Calculated properties

Sb4(P2Se6)3 [P21/c], F on Se's site, site 4e at 0.16 0.65 0.11, in the growth that favours it most
functional: r²SCAN+rVV10 with HSE06 band edges
formation energy with Fermi level in mid gap: 0.71 eV

RhIr [C2/m]
functional: DFT-r2SCAN
elastic constant (C11): 647 GPa
elastic constant (C12): 154 GPa
elastic constant (C13): 188 GPa
elastic constant (C22): 634 GPa
elastic constant (C23): 210 GPa
elastic constant (C33): 589 GPa